Calculated properties

compound, space group, method, result
hexagonal Nb₂Sb₃S₄F, P6̄m2, vdW-DF-cx, unit cell volume (Z = 1) 205.4 Å³; volume per atom 20.54 Å³
ZrTi3C2Se2, P3m1, r2SCAN, unit cell volume 113.6 Å³; number of formula units Z 1